DFT results

At the r2SCAN+rVV10 level, Cs3ScU2Te6 (C2/m) shows an EFG V_zz (Sc) of -0.35 ×10²¹ V/m², an electric field gradient asymmetry η at the scandium nucleus of 0.73, a magnitude of e²qQ/h at the Sc site of 1.86 MHz and a maximum scandium nuclear quadrupole resonance (NQR) frequency of 0.376 MHz.